DFT results

formula & symmetry & functional & result \\
\hline
K2Mg(CO3)2 & R-3m & revPBE+D3 & unit-cell volume (hexagonal axes, Z = 3) 407.6 Å³ \\
HfTiNbSn & P4mm, #99 & DFT-r2SCAN & unit-cell volume 78.03 Å³; number of atoms in the cell 4 \\
HfPdCuSi$_{2}$ & I-4m2, #119 & DFT-PBEsol & volume of the conventional unit cell (10 atoms) 146.1 Å³ \\
ZrTa$_{2}$Ti$_{3}$ & P4/mmm, #123 & rev-vdW-DF2 & unit cell volume 109.6 Å³; number of formula units Z 1 \\
Zn7HgS8 & P3m1 & DFT (LDA) & cell volume V 314.1 Å³; number of formula units Z 1 \\
Na2HfCl6 & R-3 & r2SCAN+rVV10 & unit cell volume (hexagonal axes) 683.6 Å³; number of atoms in the cell 27; volume per atom 25.32 Å³ \\
Hg$_{5}$S$_{2}$Te$_{3}$ & R3m, #160 & DFT-r2SCAN & volume of the unit cell (hexagonal axes) 948.3 Å³; number of formula units Z 3 \\
Ba2Au4Zn3Ga & P-4m2 & DFT-r2SCAN & volume of the unit cell 226.9 Å³; number of atoms in the cell 10; volume per atom 22.69 Å³ \\
Ca$_{2}$AlVO$_{6}$ & Cc, #9 & r2SCANh & volume of the conventional unit cell (80 atoms) 825.6 Å³ \\
SrAg2Zn & R-3m & r2SCAN+SOC & unit cell volume (hexagonal axes, Z = 3) 290.8 Å³ \\
SrSnS$_{2}$ & Cm, #8 & DFT-r2SCAN & unit-cell volume (Z = 2) 214.9 Å³ \\
WVSiGe3 & Amm2 & DFT-r2SCAN & volume of the unit cell (12 atoms) 172.3 Å³ \\
ScAgSiSn & Pmmm, #47 & DFT-HSE06 & unit-cell volume (Z = 1) 76.79 Å³ \\
Cs$_{2}$CoF$_{6}$ (caesium hexafluorocobaltate(IV)) & Fm-3m, #225 & DFT-r2SCAN & unit cell volume (36 atoms) 706.7 Å³ \\
rock-salt LaAs & Fm-3m & DFT-r2SCAN & volume of the conventional unit cell (Z = 4) 238.5 Å³ \\
Li$_{2}$CuTaSe$_{4}$ & P-42m, #111 & DFT-r2SCAN & conventional cell volume 221.6 Å³; number of atoms in the cell 8 \\
CaCu$_{6}$Ge$_{2}$ & P4/mmm, #123 & PET-OMAD-S (machine-learned potential) & cell volume V 130.2 Å³; number of formula units Z 1 \\
CuAl$_{3}$ & Pmmn, #59 & DFT (LDA) & unit-cell volume 115.0 Å³; number of atoms in the cell 8 \\
Tl$_{2}$MoF$_{5}$ & Pnma, #62 & r2SCAN+U & volume of the unit cell 565.1 Å³; number of atoms in the cell 32 \\
Ca2CuAu4Ge3 & P-4m2 & DFT-r2SCAN & unit cell volume 200.4 Å³; number of formula units Z 1 \\
In$_{2}$NP & R3m, #160 & DFT-PBEsol & cell volume (hexagonal axes, 12 atoms) 241.8 Å³ \\
BiSeBr & Pnma & HSE06+D3 & conventional cell volume 335.9 Å³; number of atoms in the cell 12 \\
corundum-type Ti2O3 & R-3c & DFT (LDA) & volume of the conventional unit cell (hexagonal axes, Z = 6) 298.6 Å³; volume per atom 9.953 Å³ \\
Al8Cu4Dy & I4/mmm, No. 139 & DFT-r2SCAN & cell volume 388.2 Å³; number of formula units Z 2 \\
In2ClI & P4/mmm & DFT-r2SCAN & cell volume V 153.4 Å³; number of atoms in the cell 4; volume per atom 38.35 Å³ \\
Ti$_{4}$Zn$_{3}$Hg & I4/mmm, #139 & DFT-HSE06 & unit cell volume 262.0 Å³; number of formula units Z 2; volume per atom 16.37 Å³ \\
Cs3SbS3 & R3m & r2SCAN+D4 & unit-cell volume (hexagonal axes, 21 atoms) 780.5 Å³ \\
Ca$_{2}$Ti$_{3}$O$_{8}$ & C2/m, #12 & DFT-r2SCAN & volume of the unit cell 319.5 Å³; number of formula units Z 2 \\
CsAlGeO$_{4}$ & Pmma, #51 & DFT-r2SCAN & volume of the unit cell 471.0 Å³; number of formula units Z 4 \\
B$_{3}$PSb$_{2}$ & P3m1, #156 & DFT-r2SCAN & volume of the conventional unit cell (Z = 2) 191.0 Å³; volume per atom 15.92 Å³ \\
MgSc$_{2}$SiO$_{6}$ & P2$_{1}$/c, #14 & DFT-r2SCAN & unit cell volume 188.4 Å³; number of formula units Z 2; volume per atom 9.420 Å³ \\
Nb$_{6}$FeIn & Pm-3, #200 & DFT-r2SCAN & unit cell volume (8 atoms) 141.4 Å³ \\